First-principles data

[PBEsol] InO8Sc3Sr2 (Cm, no. 8), (100) in-plane biaxial strain of +0.75%: strain-induced change in total energy = 1.156 meV atom⁻¹, ⟨σ_∥⟩ (tension positive) = 1.941 GPa
[SevenNet-l3i5 (machine-learned potential)] CrTi2 (Cmcm, no. 63), (001) in-plane biaxial strain of -1%: strain-induced change in total energy = 1.647 meV atom⁻¹, ⟨σ_∥⟩ (tension positive) = -1.858 GPa
[LDA] ordered Hf0.25Zr0.25Ti0.5S2 (P3m1, no. 156), uniaxial [11-20] strain of -2%: strain-induced change in total energy = 3.528 meV atom⁻¹, σ_uniaxial (tensile > 0) = -2.888 GPa
[r2SCAN] AlBN2 (P3m1, no. 156), (0001) in-plane biaxial strain of -1%: strain-induced change in total energy = 3.311 meV atom⁻¹, ⟨σ_∥⟩ (tension positive) = -6.081 GPa
[r2SCAN+D3(BJ)] Br5Ca2CdI (Cm, no. 8), uniaxial [010] strain of +2.4%: strain-induced change in total energy = 2.069 meV atom⁻¹, σ_uniaxial (tensile > 0) = 0.848 GPa
[TM] InIrMgZr (F-43m, no. 216), uniaxial [110] strain of -1.5%: strain-induced change in total energy = 1.896 meV atom⁻¹, σ_uniaxial (tensile > 0) = -2.141 GPa
[BEEF-vdW] Ga6S3Se2Te (P3m1, no. 156), uniaxial [1-100] strain of +1.5% (remark: doubtful: the cells may differ in a second way, such as a distortion that only some of them made, so their differences needn't come from the stated change): strain-induced change in total energy = 1.075 meV atom⁻¹
[PBEsol] MgGa2SnN4 (Pmm2), -3.6% uniaxial strain along [010], other dimensions held: strain-induced change in total energy = 15.09 meV atom⁻¹, σ_uniaxial (tensile > 0) = -10.74 GPa
[MACE-MPA-0 (machine-learned potential)] CuGdSi (P6_3/mmc, no. 194), (10-10) in-plane biaxial strain of -1.5%: strain-induced change in total energy = 4.178 meV atom⁻¹, ⟨σ_∥⟩ (tension positive) = -2.367 GPa
[r2SCAN] ordered Hg0.5Cd0.5S0.5Te0.5 (R3m, no. 160), (0001) in-plane biaxial strain of +2%, no out-of-plane cell relaxation: strain-induced change in total energy = 6.903 meV atom⁻¹, ⟨σ_∥⟩ (tension positive) = 1.862 GPa
[SevenNet-l3i5 (machine-learned potential)] ordered In0.75Al0.25As0.5Sb0.5 (Cmm2, no. 35), uniaxial [010] strain of +1%, laterally clamped: strain-induced change in total energy = 0.683 meV atom⁻¹, σ_uniaxial (tensile > 0) = 0.699 GPa
[MACE-MPA-0 (machine-learned potential)] 211 MAX phase AlCV2, (11-20) in-plane biaxial strain of -0.5%: strain-induced change in total energy = 0.644 meV atom⁻¹, ⟨σ_∥⟩ (tension positive) = -1.711 GPa
[SevenNet-0 (machine-learned potential)] InSn (P4/mmm, no. 123), uniaxial [100] strain of +2%: strain-induced change in total energy = 0.352 meV atom⁻¹, σ_uniaxial (tensile > 0) = 0.190 GPa
[r2SCAN] dolomite-type B2BaO6Sn, (0001) in-plane biaxial strain of -1%: strain-induced change in total energy = 1.550 meV atom⁻¹, ⟨σ_∥⟩ (tension positive) = -1.895 GPa
[BKS (force field)] O2Si (C222_1, no. 20), uniaxial [001] strain of +1.5%: strain-induced change in total energy = 0.835 meV atom⁻¹, σ_uniaxial (tensile > 0) = 1.151 GPa
[SevenNet-l3i5 (machine-learned potential)] MgAgSe2O6 (C2/m), +2.4% uniaxial strain along [100], other dimensions held: strain-induced change in total energy = 1.116 meV atom⁻¹, σ_uniaxial (tensile > 0) = 0.930 GPa
[r2SCAN+D3(BJ)] rhombohedral KNbO3 (R3m, no. 160), (11-20) in-plane biaxial strain of -4.5%: strain-induced change in total energy = 54.46 meV atom⁻¹, ⟨σ_∥⟩ (tension positive) = -17.04 GPa
[SevenNet-l3i5 (machine-learned potential)] CoRu2Sb (Fm-3m, no. 225), (111) in-plane biaxial strain of +3%, no out-of-plane cell relaxation: strain-induced change in total energy = 38.32 meV atom⁻¹, ⟨σ_∥⟩ (tension positive) = 12.73 GPa
[PET-OMat-S (machine-learned potential)] Be2Se3Zn (Cc, no. 9), (001) in-plane biaxial strain of +3.6%, no out-of-plane cell relaxation: strain-induced change in total energy = 24.46 meV atom⁻¹, ⟨σ_∥⟩ (tension positive) = 5.189 GPa
[PET-MAD-S 1.6+D3(BJ) (machine-learned potential)] ordered Cd0.25Zn0.75Se0.5Te0.5 (Cm, no. 8), (001) in-plane biaxial strain of +1.2%: strain-induced change in total energy = 1.853 meV atom⁻¹, ⟨σ_∥⟩ (tension positive) = 0.914 GPa
[r2SCAN] Pb2ZrSnO6 (Pmm2), +2% biaxial strain in the (001) plane: strain-induced change in total energy = 9.755 meV atom⁻¹, ⟨σ_∥⟩ (tension positive) = 5.364 GPa
[SevenNet-0 (machine-learned potential)] AgCu3V6 (Amm2, no. 38), (100) in-plane biaxial strain of -1% (remark: doubtful: it relaxed to a cell whose proportions differ from the given one's by over 8%): strain-induced change in total energy = 1.997 meV atom⁻¹, ⟨σ_∥⟩ (tension positive) = -2.409 GPa
[r2SCAN] LaLuO6Y2 (P3m1, no. 156), (0001) in-plane biaxial strain of -1.5%, no out-of-plane cell relaxation: strain-induced change in total energy = 7.931 meV atom⁻¹, ⟨σ_∥⟩ (tension positive) = -6.255 GPa
[r2SCAN] Pb3O4 (Pbam), +0.75% biaxial strain in the (100) plane: strain-induced change in total energy = 0.905 meV atom⁻¹, ⟨σ_∥⟩ (tension positive) = 1.117 GPa